Computed values

Task: estimate the HSE06+D3(BJ) result for 2H-TaS2 [P63/mmc].
Answer: unit-cell volume (6 atoms) 110.3 Å³

Task: estimate the r²SCAN result for CuRuHf2 [P4/mmm].
Answer: unit-cell volume (Z = 1) 67.30 Å³

Q: What does r²SCAN give for ZrPt2 [I4/mmm]?
A: The unit-cell volume is 104.9 Å³ and the number of formula units Z is 2.

Q: What does r²SCAN give for ZnSrAsH [P4/nmm]?
A: The unit-cell volume (Z = 2) is 151.1 Å³.

Task: estimate the PET-MAD-S 1.6 (machine-learned potential) result for MgCdZn3Se5 [R3m].
Answer: unit-cell volume (hexagonal axes, 30 atoms) 737.7 Å³ and volume per atom 24.59 Å³

Task: estimate the r²SCAN result for Ga2SiO5 [Cmc21].
Answer: unit-cell volume 431.4 Å³ and number of formula units Z 4

Q: What does GGA-PBEsol give for Cr3MnGaIn [P4mm]?
A: The unit-cell volume (Z = 1) is 77.48 Å³.

Q: What does revPBE give for Cd3Li [P63/mmc]?
A: The unit-cell volume is 161.2 Å³, the number of formula units Z is 2 and the volume per atom is 20.15 Å³.

Q: What does GGA-PBEsol give for TaYN2 [R-3m]?
A: The unit-cell volume (hexagonal axes) is 143.0 Å³, the number of formula units Z is 3 and the volume per atom is 11.92 Å³.

Q: What does GGA-PBEsol give for Zn6S3Se2Te [R3m]?
A: The unit-cell volume (hexagonal axes) is 778.2 Å³ and the number of atoms in the cell is 36.

Task: estimate the GGA-PBEsol result for Cu4Pt3 [R3m].
Answer: unit-cell volume (hexagonal axes) 276.7 Å³ and number of atoms in the cell 21

Task: estimate the SOGGA result for AuNi3O [Pm-3m].
Answer: unit-cell volume (5 atoms) 54.84 Å³

Task: estimate the PET-MAD-S 1.6 (machine-learned potential) result for YLaCd4 [F-43m].
Answer: unit-cell volume 593.2 Å³ and number of formula units Z 4

Q: What does r2SCAN+rVV10 give for pyrite-type OsS2 [Pa-3]?
A: The unit-cell volume is 178.0 Å³ and the number of atoms in the cell is 12.

Q: What does WC give for Sr2CsF5 [I4/mmm]?
A: The unit-cell volume is 312.7 Å³ and the number of formula units Z is 2.

Task: estimate the r2SCAN+rVV10 result for TaCsI6 [R-3m].
Answer: unit-cell volume (hexagonal axes) 1140 Å³, number of atoms in the cell 24 and volume per atom 47.49 Å³

Q: What does r2SCAN+U+rVV10 give for VCa2O3 [P-3m1]?
A: The unit-cell volume is 73.02 Å³ and the number of formula units Z is 1.

Q: What does PW91 give for V2YLaO8 [I-4m2]?
A: The unit-cell volume (Z = 2) is 348.9 Å³.

Task: estimate the PET-OMat-S (machine-learned potential) result for Pd4TeS7 [R3].
Answer: unit-cell volume (hexagonal axes) 670.6 Å³ and number of formula units Z 3

Q: What does LAK give for Al2PSb [P-4m2]?
A: The unit-cell volume (4 atoms) is 101.4 Å³.

Q: What does GGA-PBEsol give for Ba3SeTe2 [P-3m1]?
A: The unit-cell volume (Z = 1) is 237.6 Å³.

Q: What does r²SCAN give for V2Ti4Sr5KN12 [P4mm]?
A: The unit-cell volume is 343.0 Å³, the number of formula units Z is 1 and the volume per atom is 14.29 Å³.

Q: What does PBE+D3(BJ) give for monoclinic InSe [C2/m]?
A: The unit-cell volume is 205.9 Å³ and the number of atoms in the cell is 8.

Task: estimate the GAM result for β-cristobalite-type GeO2 [I-42d].
Answer: unit-cell volume (Z = 4) 200.3 Å³

Q: What does r2SCANh give for B20 RuSi?
A: The unit-cell volume (8 atoms) is 103.0 Å³ and the volume per atom is 12.88 Å³.

Q: What does r²SCAN give for Ta3Zr2Si4 [P21/c]?
A: The unit-cell volume (Z = 2) is 297.0 Å³.

Q: What does GGA-PBEsol give for RhNi6Cu5 [Immm]?
A: The unit-cell volume is 264.6 Å³ and the number of atoms in the cell is 24.

Q: What does r²SCAN give for AlHf2Si2 [P4/mbm]?
A: The unit-cell volume is 166.1 Å³ and the number of atoms in the cell is 10.

Q: What does GGA-PBEsol give for K3ClBr2 [P-6m2]?
A: The unit-cell volume (6 atoms) is 201.9 Å³ and the volume per atom is 33.65 Å³.

Task: estimate the PET-OMAD-S+D3(BJ) (machine-learned potential) result for ZrSe5 [Cmcm].
Answer: unit-cell volume (24 atoms) 564.7 Å³

Task: estimate the vdW-DF2 result for Hg3CdTe4 [R3m].
Answer: unit-cell volume (hexagonal axes) 975.6 Å³ and number of atoms in the cell 24

Task: estimate the r2SCAN+U result for Li5Fe3F12 [P1].
Answer: unit-cell volume (20 atoms) 209.0 Å³